* monoclinic MgHgZnCdS4 [Cm]: PET-OMAD-S (machine-learned potential) unit cell volume 364.5 Å³, number of formula units Z 2, volume per atom 22.78 Å³
* rhombohedral YNb [R-3m]: DFT (r2SCAN) volume of the conventional unit cell (hexagonal axes, Z = 3) 140.9 Å³